Calculated properties

r2SCAN meta-GGA gives BaCl2O8 in Fddd an optical permittivity ε_opt of 2.53, an ionic part of the relative permittivity of 5.29, a refr. index of 1.59, an optical anisotropy Δn of 0.033, a reflectance in the transparent region below the gap of 0.052 and an optical polarizability of 12.4 Å³ per formula unit.